Calculated properties

* orthorhombic Al$_4$AsSb$_3$ (Amm2, #38), at 3 GPa: PBEsol wavenumber of the lowest-lying optical phonon at the Brillouin zone centre (negative if imaginary) 36.95 cm⁻¹, direction-averaged lattice contribution to the thermal conductivity at 300 K 24.07 W/(m·K), average lattice thermal conductivity of the isotopically pure crystal at 300 K 24.46 W/(m·K)